{"formula": "rocksalt cadmium(II) sulfide", "xc": "RPA on RPBE's orbitals, for r2SCAN's lowest face", "surface formation energy calculated within the random-phase approximation (RPA) [J/m2]": 0.50}